First-principles data

Crystal & Symmetry & Method & Average linear CTE at 300 K [×10⁻⁶ K⁻¹] & Macroscopic Grüneisen parameter at 300 K & Heat capacity at constant pressure (300 K) [J/(mol K)] & Entropy S at T = 298.15 K [J/(mol K)] & measured \\
\hline
CuRh3 & #221 & PBEsol & 9.364 & 2.297 & 100.52 & 132.72 & - \\
AlB2-type hafnium diboride (HfB2) & - & PET-OMAD-S (machine-learned potential) & 4.864 & 1.148 & 50.58 & 45.66 & linear thermal expansion coefficient = 5.73 10⁻⁶/K (293 to 1373 K), heat capacity = 49.45 J/(mol K) (AlB2 type), standard entropy = 10.2 cal/(mol K) (298 K) \\
cubic barium chloride (BaCl2) & - & PET-OMAD-S (machine-learned potential) & 30.58 & 2.318 & 77.34 & 127.77 & BaCl2 (Pnma): heat capacity = 75.1 J/(mol K) (298.15 K), standard entropy = 124 J/(mol K) (298 K) \\
rock-salt barium oxide (BaO) & - & PET-OMAD-S (machine-learned potential) & 17.89 & 2.071 & 48.74 & 75.12 & linear thermal expansion coefficient = 12.8 10⁻⁶/K, Grüneisen parameter = 1.56, heat capacity = 11.34 cal/(mol K) (298 K), standard entropy = 70.42 J/(mol K) (298 K) \\